Calculated properties

rVV10 run on triclinic BrC₂NO in P1̄, #2 finished: volume of the conventional unit cell (10 atoms) = 183.9 Å³
r2SCAN run on tetragonal SiTeZr in I4/mmm, #139 finished: volume of the unit cell (12 atoms) = 309.5 Å³, volume per atom = 25.79 Å³
r2SCAN run on trigonal AgF₆HfRb in P3̄1c, #163 finished: volume of the conventional unit cell = 359.3 Å³, number of atoms in the cell = 18
SCAN run on tetragonal LaNbO₄ in P4̄m2, #115 finished: unit cell volume (Z = 1) = 75.24 Å³
r2SCAN run on CsPb2Ta3O10 in Amm2 finished: volume of the unit cell = 486.7 Å³, number of atoms in the cell = 32
SevenNet-0 (machine-learned potential) run on hexagonal Co₆MoTa in P6̄m2, #187 finished: conventional cell volume (Z = 1) = 94.25 Å³, volume per atom = 11.78 Å³
r2SCAN run on rhombohedral Nb₃S₆W in R3, #146 finished: unit-cell volume (hexagonal axes) = 533.0 Å³, number of atoms in the cell = 30, volume per atom = 17.77 Å³
PBEsol run on Ti2Si3C3Sn2 in P3m1 finished: unit cell volume = 151.7 Å³, number of atoms in the cell = 10